First-principles data

trititanium aluminide (space group #139) by r2SCAN => maximum ρλ over the transport axes 38.4 ×10⁻¹⁶ Ω m²
Hf$_4$PN$_3$ (space group #194) by r2SCAN => maximum ρλ over the transport axes 34.3 ×10⁻¹⁶ Ω m²
LaHfNi$_4$Al$_2$ (space group #187) by r2SCAN => maximum ρλ over the transport axes 37.9 ×10⁻¹⁶ Ω m²
Y$_4$Sn$_2$Ge (space group #12) by r2SCAN => maximum ρλ over the transport axes 51.0 ×10⁻¹⁶ Ω m², transport spin polarization P$_t$ 55 %
HfPt$_{12}$In$_3$ (space group #123) by r2SCAN => maximum ρλ over the transport axes 20.6 ×10⁻¹⁶ Ω m²
Ba$_4$PdBi$_8$ (space group #25) by r2SCAN+rVV10 => maximum ρλ over the transport axes 129 ×10⁻¹⁶ Ω m²
Sc$_3$Zr$_2$Ag (space group #123) by r2SCAN => maximum ρλ over the transport axes 20.7 ×10⁻¹⁶ Ω m²
Ta$_4$ZnSi (space group #124) by r2SCAN => maximum ρλ over the transport axes 19.6 ×10⁻¹⁶ Ω m²
LaMnZr$_2$N$_4$ (space group #63) by r2SCAN => maximum ρλ over the transport axes 60.2 ×10⁻¹⁶ Ω m²
Hf$_2$Ni$_2$Sb (space group #127) by r2SCAN => maximum ρλ over the transport axes 36.2 ×10⁻¹⁶ Ω m²
Ca$_2$BiAs$_2$ (space group #127) by r2SCAN+rVV10 => maximum ρλ over the transport axes 55.7 ×10⁻¹⁶ Ω m²
La$_2$MgIr$_3$Ge$_4$ (space group #115) by r2SCAN => maximum ρλ over the transport axes 43.5 ×10⁻¹⁶ Ω m²
La$_3$Ta$_2$N$_6$ (space group #139) by r2SCAN => maximum ρλ over the transport axes 739 ×10⁻¹⁶ Ω m²
tetragonal Al8Cu4Dy (space group I4/mmm) by r2SCAN => maximum ρλ over the transport axes 18.2 ×10⁻¹⁶ Ω m²
Pu$_2$Os$_3$Si (space group #166) by r2SCAN => maximum ρλ over the transport axes 13.2 ×10⁻¹⁶ Ω m², transport spin polarization P$_t$ -5 %
Ca2Pt2In3 (space group C2/m) by r2SCAN => maximum ρλ over the transport axes 25.6 ×10⁻¹⁶ Ω m²